Simulation summary

compound, space group, functional, result
potassium sodium copper sulfide (KNaCuS2), No. 36, PET-OMAD-S (machine-learned potential), cell volume V (20 atoms) 429.6 Å³
strontium cadmium oxide (Sr5CdO6), No. 12, mBEEF, unit cell volume (24 atoms) 403.0 Å³; volume per atom 16.79 Å³
Sc-Mg-Y compound ScMg6Y, No. 123, PBEsol, unit-cell volume (Z = 1) 188.9 Å³; volume per atom 23.62 Å³
Ca-Ag-Al compound CaAg9Al2, No. 141, r2SCAN, unit-cell volume 897.1 Å³; number of atoms in the cell 48; volume per atom 18.69 Å³
MoSeTe, No. 187, PBE+D3(BJ), cell volume V 130.2 Å³; number of formula units Z 2
Ca-Pd-In compound Ca6Pd2In, No. 71, r2SCAN, unit cell volume (Z = 4) 1060 Å³
MAX-phase Ti2GaC, -, r2SCAN, unit cell volume (8 atoms) 109.0 Å³; volume per atom 13.63 Å³
Na6PdP2, R-3m, r2SCAN, unit-cell volume (hexagonal axes) 577.0 Å³; number of formula units Z 3; volume per atom 21.37 Å³
Pb2Si3Ge3, Cm, HSE06, unit cell volume 408.5 Å³; number of formula units Z 2; volume per atom 25.53 Å³
SrCaSi2N4, No. 7, r2SCAN, cell volume 201.9 Å³; number of formula units Z 2; volume per atom 12.62 Å³
Zn4S3Se, P3m1, r2SCAN, unit-cell volume (8 atoms) 162.8 Å³; volume per atom 20.35 Å³
Ti6AsN4, No. 63, r2SCAN, volume of the conventional unit cell (44 atoms) 495.0 Å³; volume per atom 11.25 Å³
rock-salt ScP, Fm-3m, PET-MAD-S 1.6 (machine-learned potential), cell volume 151.0 Å³; number of formula units Z 4
Co-Ni-Pd compound CoNiPd4, No. 38, vdW-DF2, conventional cell volume (Z = 2) 186.4 Å³
gallium aluminum arsenide (GaAlAs2), No. 12, r2SCAN, unit cell volume 374.2 Å³; number of atoms in the cell 16
YAu8Sc7S16, R-3m, r²SCANh, volume of the conventional unit cell (hexagonal axes) 2230 Å³; number of formula units Z 3; volume per atom 23.23 Å³
orthorhombic SrCuO2, -, WC, volume of the unit cell 226.4 Å³; number of atoms in the cell 16
Cu8ZnCoTa6O24, No. 146, r2SCAN, unit cell volume (hexagonal axes) 1303 Å³; number of formula units Z 3
Sc5Pd9ZnSn4, I-4, r2SCAN, unit cell volume 675.3 Å³; number of atoms in the cell 38; volume per atom 17.77 Å³
cesium cadmium arsenide (CsCd4As3), No. 123, PET-MAD-S 1.6 (machine-learned potential), volume of the conventional unit cell 224.3 Å³; number of formula units Z 1
Nb-Pd compound Nb5Pd, No. 65, TM, cell volume 206.6 Å³; number of atoms in the cell 12
Mg3ZnO4, Pm-3m, SevenNet-l3i5+D3(BJ) (machine-learned potential), unit cell volume (8 atoms) 75.96 Å³
pyrochlore Y2Hf2O7, Fd-3m, WC, conventional cell volume 1128 Å³; number of formula units Z 8
C4H12Ge, No. 62, CHGNet 0.3.0+D3(BJ) (machine-learned potential), cell volume (Z = 4) 554.4 Å³